First-principles data

## Ru-Rh-Al compound Ru2RhAl3 (Pmmm)
GGA-PBE results
unit cell volume (12 atoms): 162.2 Å³

## barium cobalt fluoride BaCoF4 (Cmc21)
DFT-LDA results
unit cell volume (Z = 4): 326.2 Å³